First-principles data

With r²SCAN, we obtain for amorphous CaMgO2 on monolayer MoS2 (remark: a learned potential made the glass; this method failed its lab check) a density of the insulating layer of 2.830 g/cc and an optical dielectric constant of the insulator of 3.084. Calculations on Ca at the Hf position next to Si at the Hf position in monoclinic HfO$_{2}$ with HSE (remark: some electrons of Ca_Hf–Si_Hf(-3) may be the host's own) yield a total spin moment for q = -3 of 1 Bohr magnetons. With r2SCAN+U, we obtain for SrVF6 [P-1] a bulk elastic modulus of 50 GPa. With r²SCAN, we obtain for MnGa$_{2}$Se$_{4}$ [I-42m] (temperature: 300 K) a lattice thermal conductivity along the a axis within a single 100 nm grain of 5.8 W/(m·K), a κ$_{L}$ along b in a single 100 nm grain of 5.8 W/(m·K) and a single-grain lattice thermal conductivity κ$_{l}$ (c axis, 100 nm grain) of 2.4 W/(m·K). Calculations on CaFeCoP$_{2}$ [I-4m2] with r²SCAN yield a bulk elastic modulus of 90 GPa. With GGA-PBEsol, we obtain for Hf$_{5}$Au [Cmmm] a formation energy per atom of -0.1 eV per atom. With r²SCAN, we obtain for Ba3Mg2In7 [R-3m] an ε″ (interband, 0.5 eV) of 71, an ε″ (interband, 0.75 eV) of 56, an ε″ (interband, 1 eV) of 42, an ε″ (interband, 1.25 eV) of 36, an ε″ (interband, 1.5 eV) of 30 and an ε″ (interband, 2 eV) of 19. With r2SCAN+rVV10, we obtain for amorphous 40.3Al$_{2}$O$_{3}$–56.1ZrO$_{2}$–3.6Ta$_{2}$O$_{5}$ (mol%) (remark: a learned potential made the glass) a harmonic specific heat at 500 K of 0.671 J/g·K and a harmonic specific heat at 600 K of 0.700 J/g·K. Calculations on ScGa$_{2}$AlN$_{4}$ [Amm2] (ε = +1.5% along [100], all other strain components zero) with DD-RSH-CAM yield a calculated E$_{gap}$ of 3.8 eV. Calculations on Hf3CP [Cmcm] with r²SCAN yield a modulus of elasticity in shear of 114 GPa, a Young's modulus (Y) of 282 GPa, a Poisson ratio (ν) of 0.24, a mass density of 12.1 g/cc, a bulk modulus under hydrostatic loading of 178 GPa and an elastic anisotropy index Aᵁ of 0.36. With DD-RSH-CAM, we obtain for an As-on-Ga antisite in CuAu-ordered GaAlAs$_{2}$ [P-4m2] a photoluminescence linewidth at 300 K for recombination of a conduction-band electron with the defect in charge state +1 of 0.22 eV. With r²SCAN, we obtain for Fr3Sr2F7 [I4/mmm] an in-plane (ab) hole effective mass of 5.9 m0 and a c-axis hole effective mass of 24 m0. Calculations on Al6P3AsSb2 [P3m1] (+0.5% uniaxial strain along [0001]) with revTPSS yield an average volume per atom of 24 A^3/atom. With r²SCAN, we obtain for NaTlF$_{4}$ [P3$_{1}$21] a first-neighbor distance r(Tl–F) of 2.12 Å and a first-neighbor distance r(Na–F) of 2.38 Å. With HSE12s, we obtain for MnPtNi4 [Cmmm] an average volume per atom of 13 A^3/atom. Calculations on the (010) surface of MnPt2Zn8 [Immm] (10.5 Å film) with HSE (remark: not the ground state) yield a calculated E$_{gap}$ of 0.0 eV.